Computed values

* CdPbTe2 [P-4m2]: DFT (PBE) volume of the conventional unit cell (Z = 1) 169.8 Å³
* YSbO2S [P2_1/m]: r2SCAN meta-GGA cell volume V 178.5 Å³, number of formula units Z 2
* LiPtAlSi [F-43m]: r2SCAN meta-GGA cell volume 215.0 Å³, number of formula units Z 4, volume per atom 13.44 Å³
* Co5NiGe4 [Pm]: DFT (PBEsol) cell volume 124.7 Å³, number of atoms in the cell 10, volume per atom 12.47 Å³
* Ag9Ga2Sn [P-3m1]: DFT (PBEsol) unit cell volume (Z = 1) 204.2 Å³
* Y2VAsO8 [I-4m2]: PET-OMAD-S (machine-learned potential) unit cell volume 316.0 Å³, number of atoms in the cell 24
* MgMnB4 [Cmmm]: r2SCAN meta-GGA unit-cell volume (Z = 4) 208.8 Å³
* KNOF2 [Pnma]: r2SCAN meta-GGA cell volume V (Z = 4) 313.8 Å³
* Zn2ScPd2 [C2/m]: r2SCAN meta-GGA unit cell volume (Z = 2) 158.4 Å³
* VNi4Ga [P-1]: BEEF-vdW conventional cell volume 70.73 Å³, number of atoms in the cell 6
* AuBiSe2 [P3m1]: DFT (PBEsol) unit cell volume 114.7 Å³, number of atoms in the cell 4
* monoclinic LaS2: PET-OMat-S (machine-learned potential) cell volume 279.4 Å³, number of atoms in the cell 12
* TiOS [P-4m2]: PET-OMAD-S+D3(BJ) (machine-learned potential) unit cell volume 97.28 Å³, number of atoms in the cell 6, volume per atom 16.21 Å³
* Zn4Cd3InGa4 [I4mm]: r2SCAN+D3(BJ)-ATM volume of the unit cell 444.3 Å³, number of atoms in the cell 24
* BaNi2Ge [Pnma]: r2SCAN meta-GGA volume of the unit cell 303.2 Å³, number of atoms in the cell 16
* Cu2GeSiO6 [Pmmn]: r2SCAN+U cell volume V 237.2 Å³, number of atoms in the cell 20